Simulation summary

## Lu$_{3}$RuO$_{7}$ (#38)
DFT-r2SCAN results
ratio of bulk to shear moduli (K/G): 1.75
longitudinal speed of sound: 5.38 km s⁻¹
transverse elastic wave velocity v$_{t}$: 3.07 km s⁻¹
average elastic wave velocity v$_{m}$: 3.41 km s⁻¹
θ$_{D}$: 440 K
minimum lattice thermal conductivity: 1.2 W/m-K

## Pd$_{5}$Zn$_{3}$ (#65)
DFT-r2SCAN results
remark: metallic, and in good metals electrons carry most of the heat
ratio of bulk to shear moduli (K/G): 3.34
longitudinal speed of sound: 4.64 km s⁻¹
transverse elastic wave velocity v$_{t}$: 2.15 km s⁻¹
average elastic wave velocity v$_{m}$: 2.42 km s⁻¹
θ$_{D}$: 297 K
minimum lattice thermal conductivity: 0.85 W/m-K

## Y$_{5}$BiSb$_{4}$ (#166)
r2SCAN+rVV10 results
remark: metallic, and in good metals electrons carry most of the heat
ratio of bulk to shear moduli (K/G): 1.61
longitudinal speed of sound: 4.31 km s⁻¹
transverse elastic wave velocity v$_{t}$: 2.51 km s⁻¹
average elastic wave velocity v$_{m}$: 2.79 km s⁻¹
θ$_{D}$: 267 K
minimum lattice thermal conductivity: 0.54 W/m-K

## LaRh$_{2}$ZnSi (#129)
DFT-r2SCAN results
remark: metallic, and in good metals electrons carry most of the heat
ratio of bulk to shear moduli (K/G): 2.60
longitudinal speed of sound: 5.02 km s⁻¹
transverse elastic wave velocity v$_{t}$: 2.53 km s⁻¹
average elastic wave velocity v$_{m}$: 2.84 km s⁻¹
θ$_{D}$: 323 K
minimum lattice thermal conductivity: 0.82 W/m-K